{"compound": "Ti3InO", "space_group": "Pm-3m, #221", "method": "MACE-MPA-0 (machine-learned potential)", "volume of the conventional unit cell [Å³]": 73.96, "number of atoms in the cell": 5, "volume per atom [Å³]": 14.79}
{"compound": "NaNiVO4", "space_group": "Cmcm, #63", "method": "PET-OMat-S (machine-learned potential)", "cell volume [Å³]": 339.9, "number of formula units Z": 4}
{"compound": "MnZn5Sn5SiSb3As9", "space_group": "P1, #1", "method": "r2SCAN+rVV10", "cell volume V [Å³]": 622.8, "number of formula units Z": 1}
{"compound": "RuCuGa2", "space_group": "Fm-3m", "method": "DFT-LDA", "unit-cell volume [Å³]": 207.1, "number of formula units Z": 4}